First-principles data

r²SCAN predicts that orthorhombic Ir5La2Ni5 (space group Pmmm) has a N(EF) of 0.80 per eV per atom. r²SCAN gives tetragonal CuIr2Rh9 (space group P4/mmm) a N(EF) of 1.13 per eV per atom. r²SCAN predicts that orthorhombic AlRhRuY2 (space group Imm2) has a N(EF) of 0.51 per eV per atom. r²SCAN gives tetragonal Ir4ScY3 (space group P4/mmm) a N(EF) of 0.28 per eV per atom. r²SCAN gives monoclinic As2Ba8Pd (space group C2/m) a N(EF) of 0.71 per eV per atom. r²SCAN predicts that monoclinic Dy2Rh3Si5 (space group C2/c) has a N(EF) of 0.37 per eV per atom. r²SCAN gives Ta3Si (space group P42/n) a N(EF) of 0.49 per eV per atom. r²SCAN predicts that monoclinic Hf3Pd4Sc (space group Pm) has a N(EF) of 0.74 per eV per atom. r²SCAN predicts that Nb3W2Mo (space group Imma) has a N(EF) of 0.56 per eV per atom. r²SCAN gives tetragonal Au2InLaSn (space group P4/nmm) a N(EF) of 0.36 per eV per atom. r²SCAN predicts that Sc6Fe2Pd (space group Immm) has a N(EF) of 0.92 per eV per atom. r²SCAN predicts that hexagonal C2InSbTi4 (space group P-6m2) has a N(EF) of 0.36 per eV per atom. r²SCAN predicts that RhZn2 (space group I41/amd) has a N(EF) of 0.35 per eV per atom. r²SCAN gives Y4SiCSb (space group Cmcm) a N(EF) of 0.55 per eV per atom. r²SCAN gives Ti4CrCo10Ge5 (space group R-3m) a N(EF) of 0.25 per eV per atom. r²SCAN predicts that Nb2W (space group I4/mmm) has a N(EF) of 0.99 per eV per atom. r²SCAN predicts that hexagonal Au2Ge3 (space group P63/mmc) has a N(EF) of 0.36 per eV per atom. r²SCAN gives orthorhombic GaLa3Ru3 (space group Cmcm) a N(EF) of 0.60 per eV per atom. r2SCAN+rVV10 predicts that hexagonal BiCa (space group P63/mmc) has a N(EF) of 0.25 per eV per atom. r²SCAN predicts that hexagonal CuYZn (space group P-62m) has a N(EF) of 0.60 per eV per atom. r2SCAN+rVV10 predicts that monoclinic BaLa2Se4Sr (space group P2/m) has a N(EF) of 0.44 per eV per atom. r²SCAN gives Y12Co5Sb (space group Immm) a N(EF) of 0.54 per eV per atom. r²SCAN gives cubic IrRh5S8 (space group F-43m) a N(EF) of 0.41 per eV per atom. r²SCAN predicts that tetragonal Al5Pd4Rh (space group P4/mmm) has a N(EF) of 0.34 per eV per atom.